{"formula": "BaSrAs₂", "sg": "P6̄2m", "xc": "r2SCAN+rVV10", "energy separation ΔE to the next valence band [eV]": 0.00}
{"formula": "C₁₃H₉Cu₂IN₄", "sg": "P2₁/m", "xc": "r2SCAN+rVV10", "energy separation ΔE to the next valence band [eV]": 0.00}
{"formula": "ZnAl4O7", "sg": "C2/c", "xc": "r2SCAN meta-GGA", "energy separation ΔE to the next valence band [eV]": 0.00}
{"formula": "Zn₂In₂S₅", "sg": "R3m", "xc": "r2SCAN+rVV10", "energy separation ΔE to the next valence band [eV]": 0.00}
{"formula": "Sr₂PtBr₈", "sg": "C2/m", "xc": "r2SCAN+rVV10", "energy separation ΔE to the next valence band [eV]": 0.00}
{"formula": "C₈H₈O₃", "sg": "Cc", "xc": "r2SCAN+rVV10", "energy separation ΔE to the next valence band [eV]": 0.00}
{"formula": "La₃CuSe₆", "sg": "P2₁/m", "xc": "r2SCAN+rVV10", "energy separation ΔE to the next valence band [eV]": 0.04}
{"formula": "LiSr₂PaS₅", "sg": "Cmc2₁", "xc": "r2SCAN+rVV10", "energy separation ΔE to the next valence band [eV]": 0.00}